Simulation summary

r2SCAN run on Li3MgOsO5 in C2/c finished: magnetic moment = 0.00 μB/formula unit
HSE06 run on monoclinic PbAg2IrF8 in P2/m, No. 10 (remark: another spin order may be lower) finished: total spin moment = 1.00 μB per formula unit
PBEsol run on tetragonal Mn2InSn in P4/mmm, No. 123 (remark: not the ground state) finished: magnetic moment = 5.86 μB/formula unit
r2SCAN run on rhombohedral MgIn2Se2S2 in R-3m, No. 166 finished: total magnetic moment per formula unit = 0.00 μB
r2SCAN run on monoclinic Tb2Cu7Ga3 in P2/m, No. 10 (remark: 4f moments left out) finished: net magnetic moment = 0.00 μB/formula unit
PBE run on hexagonal LiLa3As2Te3 in P6_3/mcm, No. 193 finished: magnetic moment = 0.00 μB/formula unit
PBEsol run on monoclinic Ru2CoNi in P2/m, No. 10 (remark: another spin order may be lower) finished: magnetic moment = 1.36 μB per formula unit
PBEsol+SOC run on tetragonal Ir4Co in I4/m, No. 87 (remark: other calculations of this phase find no net moment) finished: total magnetic moment = 1.55 μB/formula unit
r2SCAN run on cubic Mn2RhZn in F-43m, No. 216 finished: total magnetic moment = 0.00 μB per formula unit
TM run on rhombohedral ZrNb3CrN5 in R3m, No. 160 (remark: another spin order may be lower) finished: net magnetic moment = 2.33 μB per formula unit
MS2 run on tetragonal V5Ge3 in I4/mcm, No. 140 (remark: in its own antiferromagnetic order) finished: total spin moment per formula unit = 0.00 μB
r2SCAN run on monoclinic MoNi2Si2 in C2/c, No. 15 finished: net magnetic moment = 0.00 μB/formula unit
optB86b-vdW run on hexagonal iridium trisilicide (IrSi3) in P6_3mc, No. 186 finished: total magnetic moment per formula unit = 0.00 μB
rSCAN run on TaNbCo4 in P-3m1 (remark: another spin order may be lower) finished: net moment = 7.17 μB/formula unit
r2SCAN+rVV10 run on tetragonal Zn11Se10 in P-4m2, No. 115 finished: total magnetic moment = 0.00 μB/formula unit
r2SCAN+U run on monoclinic Ni2WO5 in C2/m, No. 12 finished: total magnetic moment per formula unit = 2.0 μB
r2SCAN+rVV10 run on orthorhombic dipotassium trisulfide (K2S3) in Cmc2_1, No. 36 finished: total spin moment = 0.00 μB/formula unit
r2SCAN+rVV10 run on trigonal Th2OCl in P-3m1, No. 164 (remark: the magnetic order is undecided) finished: magnetic moment = 0.39 μB/formula unit
r2SCAN run on rhombohedral ScTiCN in R3m, No. 160 finished: magnetic moment = 0.00 μB/formula unit
r2SCAN run on orthorhombic CsFeTiF6 in Imma, No. 74 (remark: another spin order may be lower) finished: magnetic moment = 5.00 μB per formula unit
r2SCAN+rVV10 run on tetragonal Sr2CuO2I2 in I4/mmm, No. 139 finished: total spin moment per formula unit = 0.00 μB
PBE run on trigonal CuCo in P-3m1, No. 164 finished: net moment m per formula unit = 0.00 μB
r2SCAN run on LuNb2AlC2 in P63/mmc finished: net magnetic moment = 0.00 μB/formula unit
PBE run on rhombohedral TiCo2Ni in R-3m, No. 166 (remark: another spin order may be lower) finished: magnetic moment = 1.8 μB per formula unit
r2SCAN run on FePtMn3Ni3 in Pm (remark: doubtful: the cells may differ in a second way, such as a distortion that only some of them made, so their differences needn't come from the stated change; another spin order may be lower) finished: net moment = 15.92 μB/formula unit
r2SCAN run on Ba4CaCu3O9 in Pm-3n finished: total spin moment per formula unit = 0.00 μB
r2SCAN run on tetragonal ScNbPd2Sn2 in I-42d, No. 122 finished: magnetic moment = 0.00 μB/formula unit
r2SCAN run on trigonal NaCo2InS4 in P-3m1, No. 164 finished: total spin moment = 0.00 μB per formula unit
r2SCAN+rVV10 run on CaHgSn in P63mc finished: magnetic moment = 0.00 μB/formula unit
HSE06 run on NbOF in P2/m (remark: the magnetic order is undecided) finished: net magnetic moment = 0.00 μB per formula unit
r2SCAN run on monoclinic Nb4Mo4PdHg3 in C2/m, No. 12 finished: magnetic moment = 0.00 μB per formula unit
r2SCAN run on trigonal MgZr2Cu3 in P-3m1, No. 164 finished: total magnetic moment = 0.00 μB/formula unit